Calculated properties

According to r²SCAN, CuAg3In2 [P1] has a mean separation ⟨d⟩ between copper and its 12 closest neighbors of 2.931 Å.
According to r²SCAN, Cu₂Pd₇ [C2/m, No. 12] has a mean separation ⟨d⟩ between copper and its 12 closest neighbors of 2.689 Å.